Simulation summary

* hexagonal RuRh [#187]: DFT (PBEsol) unit cell volume 26.83 Å³, number of formula units Z 1, volume per atom 13.41 Å³
* monoclinic Ru2GeSi [#4]: DFT (PBE) unit cell volume 111.7 Å³, number of formula units Z 2
* orthorhombic BaAg2NbS4 [#23]: HSE06 hybrid DFT conventional cell volume 402.2 Å³, number of atoms in the cell 16
* orthorhombic WPt2Ni [#47]: HSEsol+SOC unit-cell volume 54.76 Å³, number of formula units Z 1
* RuBeGe [I4mm]: r2SCAN meta-GGA volume of the conventional unit cell (Z = 2) 71.76 Å³
* rhombohedral MgCd3MnO6 [#167]: PBE+U cell volume (hexagonal axes, Z = 6) 848.8 Å³
* Sc2SbS [Pnma]: r2SCAN meta-GGA cell volume V (16 atoms) 354.8 Å³
* monoclinic B4Al4NP7 [#8]: SevenNet-0 (machine-learned potential) cell volume V 468.6 Å³, number of atoms in the cell 32